tetragonal K₂HgSiSe₄ (space group #121)
functional: DFT (PBEsol)
minimum optical phonon frequency ω_min at the Γ point (imaginary modes negative): 37.04 1/cm
direction-averaged optical dielectric constant: 5.998
polarization-averaged long-wavelength refractive index: 2.449
refractive index difference n_e − n_o: 0.488

tetragonal LiCd₂GaTe₄ (space group #121)
functional: r2SCAN+D3(BJ)
computed direct gap E_g,dir: 1.821 eV

tetragonal Zr₅RuSb₂ (space group #140)
functional: r2SCAN meta-GGA
R(450 nm): 45 %
R(550 nm): 47 %
R(633 nm): 45 %
R(650 nm): 46 %

CsPbHgBr5 (space group C2/c)
functional: r2SCAN+rVV10
5p orbital population per Cs atom (occupied states): 6.0
normalized first moment of the occupied Cs 5p projected density of states about the VBM: -7.01 eV
6s orbital population per Pb atom (occupied states): 2.0
normalized first moment of the occupied Pb 6s projected density of states about the VBM: -6.46 eV
6p orbital population per Pb atom (occupied states): 1.4
5d orbital population per Hg atom (occupied states): 10

Yb2CdS4 (space group I41/amd)
functional: r2SCAN meta-GGA
length of lattice vector a: 7.864 Å
lattice constant c: 11.12 Å

tetragonal La₂IrPdAg (space group #129)
functional: r2SCAN meta-GGA
unscreened plasma energy of the conduction electrons: 3.78 eV
minimum Drude plasma frequency over polarization directions: 2.56 eV
ħω of the lowest plasmon: 10.74 eV
fraction of incident sunlight absorbed by an opaque specimen: 46 %
T_lum (film thickness 10 nm): 25 %
hyperbolic bandwidth: 0.00 eV

monoclinic RbMgInP₂ (space group #12)
functional: r2SCAN+rVV10
convex hull distance ΔE_hull: 15 meV per atom
E_coh: 3.08 eV/atom
ρ: 3.37 g/cm3

monoclinic BiNb₃O₉ (space group #11)
functional: r2SCAN meta-GGA
average net Bader charge per Bi atom: 2.09 e
average net Bader charge per Nb atom: 2.90 e
average net Bader charge per O atom: -1.20 e

orthorhombic Ga₂GeO₅ (space group #63)
functional: HSE06 hybrid DFT
length of lattice vector a: 3.640 Å
lattice constant b: 9.773 Å
lattice constant c: 9.600 Å
ρ: 5.681 g/cm3
mean nearest-neighbor separation: 1.869 Å
minimum nearest-neighbour distance: 1.810 Å
experiment: Ga2GeO5 (Pnnm): density = 4.98 g/cm³

(001) orthorhombic K₂SrIn₇ surface (space group #63), K-terminated, with In beneath
functional: r2SCAN meta-GGA
workfunction: 2.61 eV

MgZn3O4 (space group Cm)
functional: Boltzmann equation in r2SCAN+rVV10
relative coherence contribution to the lattice thermal conductivity at 300 K (BTE, r2SCAN): 0.63 %
r2SCAN Boltzmann-transport lattice thermal conductivity anisotropy (highest/lowest direction) at 300 K: 1.23
worst-direction phonon thermal conductivity k_ph at 300 K (Boltzmann transport, r2SCAN): 25.60 W m⁻¹ K⁻¹
average phonon linewidth-to-frequency ratio at 300 K from the Boltzmann transport equation with r2SCAN: 0.88 %
directionally averaged lattice thermal conductivity κ_L at 300 K from the r2SCAN phonon BTE: 27.88 W m⁻¹ K⁻¹
average κ_lat (r2SCAN+vdW, 300 K, grain size 20 nm): 7.35 W m⁻¹ K⁻¹

rhombohedral Mg₂ScCr₃Se₈ (space group #166)
functional: r2SCAN meta-GGA
electron band mass: 1.40 m₀

monoclinic SrAl₂GeO₆ (space group #15), free carriers (electrons)
functional: HSE06 + SOC
900 K Seebeck coefficient when doped to 1e+18 carriers per cubic centimeter: -530 μV K⁻¹
900 K Seebeck coefficient when doped to 1e+19 carriers per cubic centimeter: -334 μV K⁻¹
900 K Seebeck coefficient when doped to 1e+20 carriers per cubic centimeter: -152 μV K⁻¹

rhombohedral KBa₃US₆ (space group #167)
functional: r2SCAN+rVV10
average net Bader charge per K atom: 0.79 e
average net Bader charge per Ba atom: 1.50 e
average net Bader charge per U atom: 2.13 e
average net Bader charge per S atom: -1.24 e

orthorhombic KNaSrBr₄ (space group #74)
functional: r2SCAN+rVV10
effective mass of electrons along the crystallographic b axis: 0.37 m₀
effective mass of electrons along the crystallographic a axis: 0.40 m₀
electron effective mass along the c axis: 0.49 m₀

rhombohedral NiCr₇O₁₂ (space group #161)
functional: HSE06 hybrid DFT
computed electronic band gap: 0.54 eV

Ba2AuP (space group Fm-3m)
functional: r2SCAN meta-GGA
length of lattice vector a: 7.877 Å
ρ: 6.831 g/cm3
mean nearest-neighbor separation: 3.411 Å
d_min(Au–any atom): 3.411 Å

tetragonal VMoPt₈ (space group #83)
functional: SevenNet-0 (machine-learned potential)
bulk modulus: 259 GPa

orthorhombic Ba₂Rh₂Zn (space group #71)
functional: r2SCAN meta-GGA
mean Bader basin volume V_Bader of Ba: 26.6 Å3
mean Bader basin volume V_Bader of Rh: 25.7 Å3
mean Bader basin volume V_Bader of Zn: 18.7 Å3

Co3AlNi4 (space group P2/m), on the lattice of Co3CuNi4
functional: DFT (PBEsol)
mean nearest-neighbor separation: 2.405 Å
avg. NN distance at the Al site (12 neighbors): 2.478 Å

corundum (aluminum(III) oxide), Ga atom occupying an Al lattice site complexed with interstitial Cu (Ga_Al–Cuᵢ)
functional: HSE06 hybrid DFT
binding energy (Ga_Al (q = 0) + Cuᵢ (q = +3) -> (Ga_Al-Cuᵢ) (q = +3), positive if bound): 0.13 eV
binding energy (Ga_Al (q = 0) + Cuᵢ (q = +2) -> (Ga_Al-Cuᵢ) (q = +2), positive if bound): 0.07 eV
binding energy (Ga_Al (q = 0) + Cuᵢ (q = +1) -> (Ga_Al-Cuᵢ) (q = +1), positive if bound): 0.07 eV

(110) tetragonal MgRhIn₄ surface (space group #140)
functional: r2SCAN meta-GGA
remark: on the first side of (110), C next to Mg and Rh, H to Rh
DFT-r2SCAN energy of side-by-side CH₄ dissociation products: 0.58 eV

tetragonal Ir₄Co (space group #87)
functional: r2SCAN meta-GGA
computed electronic band gap: 0.00 eV

triclinic BaMgZn₂F₈ (space group #2), free carriers (electrons)
functional: HSE06 + SOC
900 K Seebeck coefficient when doped to 1e+18 carriers per cubic centimeter: -559 μV K⁻¹
900 K Seebeck coefficient when doped to 1e+19 carriers per cubic centimeter: -362 μV K⁻¹
900 K Seebeck coefficient when doped to 1e+20 carriers per cubic centimeter: -176 μV K⁻¹

zinc-blende ZnS (space group #216), Ag atom occupying a Zn lattice site complexed with a Na atom occupying a Zn lattice site (Ag_Zn–Na_Zn)
functional: HSE06 hybrid DFT
remark: the host may rearrange around Ag_Zn–Na_Zn(+1)
binding energy (E_F at the VBM, positive if bound): 1.01 eV

pyrite-type magnesium ditelluride (space group #205), free carriers (electrons)
functional: HSE06 + SOC
maximum S²σ/τ at 300 K: 15 ×10¹⁰ W/(m K² s)
maximum S²σ/τ at 600 K: 25 ×10¹⁰ W/(m K² s)
maximum S²σ/τ at 900 K: 33 ×10¹⁰ W/(m K² s)

monoclinic ThB₂O₅ (space group #15), free carriers (electrons)
functional: HSE06 + SOC
maximum S²σ/τ at 300 K: 2.2 ×10¹⁰ W/(m K² s)
maximum S²σ/τ at 600 K: 3.8 ×10¹⁰ W/(m K² s)
maximum S²σ/τ at 900 K: 4.5 ×10¹⁰ W/(m K² s)

orthorhombic Mn₂Fe₃Pt₂Pd (space group #25)
functional: HSE06 hybrid DFT
remark: not the ground state
volume per atom: 14.6 Å3/atom

CsRb2UO4 (space group C2/m)
functional: r2SCAN+U
absolute local spin moment on U including SOC: 0.78 μB

monoclinic Mg₃VO₄ (space group #13)
functional: r2SCAN+U
electron effective mass for density of states calculations: 0.38 m₀
effective density of states in the conduction band at 300 K: 5.8e+18 per cm³
energy separation to the next conduction band of the same spin: 1.05 eV
hole effective mass: 17 m₀
valence band DOS mass: 16 m₀
effective density of states for holes at T = 300 K: 1.5e+21 per cm³

tetragonal La₂Rh₃PdGa₄ (space group #115)
functional: r2SCAN meta-GGA
avg. Im ε_inter for λ from 800 to 2500 nm: 44

orthorhombic LaFe₅P₃ (space group #62)
functional: r2SCAN meta-GGA
heat of formation: -0.55 eV/atom